First-principles data

HSE06 gives the vacancy–Mg complex (V(B)–Mg(B)) in hexagonal boron nitride (remark: Mg_B–v_B(+1) can rearrange into a lower defect; Mg_B–v_B can rearrange into a lower defect; another spin is within 0.1 eV) a spin magnetic moment in the +1 charge state of 1 Bohr magnetons.
r2SCAN gives LaScIr2Ga2 (P-3m1) an imaginary part of the dielectric constant due to interband transitions at 0.5 eV of 56, an imaginary part of the dielectric constant due to interband transitions at 0.75 eV of 37, an imaginary part of the dielectric constant due to interband transitions at 1 eV of 27, an imaginary part of the dielectric constant due to interband transitions at 1.25 eV of 26, an imaginary part of the dielectric constant due to interband transitions at 1.5 eV of 20 and an imaginary part of the dielectric constant due to interband transitions at 2 eV of 22.
HSE06 gives TiMoN (P4/nmm) an enthalpy of formation of -1.1 eV per atom.
r2SCAN gives UAuGe (P63/mmc) a main component Vzz of the EFG tensor at Ge of -3.71 ×10²¹ V/m², an asymmetry parameter of the electric field gradient at Ge of 0.32, an absolute value of eQV_zz/h at the germanium nucleus of 17.6 MHz and a highest zero-field quadrupole resonance frequency of the Ge nuclei of 2.90 MHz.
PBEsol predicts that La3O4Br (#123) has a frequency of the lowest Γ-point optical mode (negative values denote imaginary frequencies) of 28.48 cm^-1, a mean high-frequency relative permittivity of 4.528, a mean long-wavelength refractive index of 2.128 and an optical anisotropy Δn (ne − no) of -0.167.
r²SCAN+rVV10 predicts that orthorhombic antimony trisulfide (100) on top of defect chalcopyrite zinc aluminum selenide (100) has an ideal work of separation (W_sep) of 0.378 J/m^2, a shortest interatomic distance across the interface of 2.24 Å and an interface dipole potential step ΔV of -0.932 eV.
r²SCAN+rVV10 predicts that C16H12O5Zn (#13) has an E_hull of 159 meV per atom, an atomisation energy per atom of 5.27 eV per atom and a crystal density of 1.78 g cm⁻³.
r²SCAN+rVV10 with HSE06 band edges gives a La vacancy in La3CuSnSe7 (#173) (in the growth that favours it most) a defect formation energy with EF halfway between the VBM and CBM of 1.58 eV.
r²SCAN+U predicts that CaMn2O4 (I41/a) has an electron effective mass in the ab plane of 6.1 m_e and an electron m* (∥ c) of 3.4 m_e.
r²SCAN+D4 gives HfGe16Si15S48 (#1) a modulus of elasticity in shear of 12 GPa and a tensile modulus of 30 GPa.
r²SCAN+rVV10 gives RbPrHgSe3 (#63) (remark: 4f levels left out) an E_hull of 1 meV per atom, a crystal density of 5.97 g cm⁻³ and a formation enthalpy with spin-orbit coupling of -1.427 eV per atom.
r²SCAN + SOC gives YCuW2O8 (P-1) a spin-orbit-induced spin splitting in the valence band of 0.00 meV, a k-linear spin-splitting coefficient of the valence band of 0.00 eV Å, a spin splitting of the conduction band of 0.00 meV and a conduction-band spin-splitting coefficient α of 0.00 eV Å.
r²SCAN+rVV10 gives a-C (mass density 3.079 g cm⁻³) (remark: a learned potential made the glass; this method failed its lab check; its conductivities tend to be low) an Allen-Feldman thermal conductivity at 600 K of 3.62 W m-1 K-1.
r²SCAN+rVV10 with HSE06 band edges gives rhombohedral silver indium oxide (01-12) deposited on cubic boron phosphide (110) a valence band lineup (film measured from the substrate) of -0.91 eV and a conduction band lineup (film measured from the substrate) of -1.24 eV.
r2SCAN predicts that tau-boride Co20Al3B6 (at 300 K) has a cubic anharmonic force as a percentage of the harmonic force at classical thermal displacements of 16, a 100 × τ_4ph⁻¹/τ_total⁻¹ for heat-carrying modes of 4 and a wave-like tunneling share of κL in percent of 5.
r²SCAN+rVV10 shifted to the HSE06 gap gives C10H8CoN6O4S2 (P-1) a calculated absorption onset energy minus bandgap of 0.28 eV, a photon energy at which the direct absorption coefficient reaches 10 μm⁻¹ of 2.90 eV, an absorption coefficient at 589 nm from direct transitions of 0.39 per μm and an ideal solar cell efficiency η (thickness L = 0.5 μm, direct absorption) of 15.4 %.